{"formula": "Fm-3m Ag(111) on P2/c YTaO4(010)", "xc": "r2SCAN+rVV10 with HSE06 band edges", "remark": "this method failed a lab check: a barrier's change between two metals on one substrate", "electron barrier [eV]": 0.981, "hole barrier [eV]": 4.65}
{"formula": "CsTiV2W8Si22N44", "sg": "Pm", "xc": "DFT-r2SCAN", "shear modulus [GPa]": 44, "Young's modulus [GPa]": 109}